Simulation summary

When LaMnGe2 (P21/m) is calculated with r2SCAN, the energy above hull is 66 meV/atom, the cohesive energy is 4.36 eV/atom, the states at Fermi level is 0.53 per eV per atom, the unenhanced Sommerfeld coefficient is 5.00 mJ/(mol K²) and the density is 6.57 g/cm³.